DFT results

Q: What does r2SCAN+U+rVV10 give for Mn3(SeO3)4 in P-1?
A: The unit cell volume (38 atoms) is 529.0 Å³ and the volume per atom is 13.92 Å³.

Q: What does GGA-PBEsol give for tetragonal AlPS<sub>4</sub> in I-4?
A: The cell volume V (Z = 2) is 261.9 Å³.

Q: What does r²SCAN give for rhombohedral lutetium copper oxide LuCuO<sub>2</sub> in R-3m?
A: The volume of the unit cell (hexagonal axes, 12 atoms) is 175.2 Å³ and the volume per atom is 14.60 Å³.

Q: What does r2SCAN+rVV10 give for triclinic MgS<sub>2</sub>O<sub>7</sub> in P-1?
A: The unit-cell volume is 261.0 Å³ and the number of formula units Z is 2.

Task: estimate the r2SCAN+U result for orthorhombic rubidium iron oxide Rb<sub>2</sub>FeO<sub>4</sub> in Pnma.
Answer: conventional cell volume (Z = 4) 510.4 Å³

Task: estimate the LAK result for orthorhombic Zn<sub>3</sub>CdS<sub>3</sub>Se in Amm2.
Answer: unit cell volume 362.2 Å³, number of formula units Z 2 and volume per atom 22.64 Å³

Task: estimate the r2SCAN+rVV10 result for Y3RhAl3Ge2 in P-62m.
Answer: unit cell volume 175.5 Å³ and number of formula units Z 1

Q: What does SevenNet-0 (machine-learned potential) give for orthorhombic Ir<sub>2</sub>Ta intermetallic in Pnma?
A: The unit cell volume is 187.8 Å³ and the number of formula units Z is 4.

Q: What does LDA give for tetragonal CdRb<sub>2</sub>GeS<sub>4</sub> in I-4?
A: The cell volume V (Z = 2) is 422.6 Å³ and the volume per atom is 26.41 Å³.

Task: estimate the r²SCAN result for CdCN2 in R-3m.
Answer: unit cell volume (hexagonal axes, Z = 3) 158.5 Å³

Task: estimate the PET-MAD-S 1.6+D3(BJ) (machine-learned potential) result for CdGaAlSSe3 in P1.
Answer: conventional cell volume (Z = 1) 172.9 Å³

Q: What does SevenNet-l3i5 (machine-learned potential) give for La3FeAl2O9 in P4/mmm?
A: The unit cell volume is 171.7 Å³, the number of atoms in the cell is 15 and the volume per atom is 11.45 Å³.